DFT results

| Compound | Space group | Functional | Result |
|---|---|---|---|
| CdZn3O4 | P4/mmm | MACE-MPA-0 (machine-learned potential) | conventional cell volume 89.28 Å³; number of formula units Z 1 |
| Ba2TiPbO6 | P4mm | SevenNet-0 (machine-learned potential) | conventional cell volume (10 atoms) 150.8 Å³ |
| Bi5Cu4S10 | C2/m | DFT (PBEsol) | conventional cell volume 799.5 Å³; number of atoms in the cell 38 |
| Mg5Cd3Te8 | P222 | PET-MAD-S 1.6 (machine-learned potential) | conventional cell volume 547.6 Å³; number of atoms in the cell 16; volume per atom 34.23 Å³ |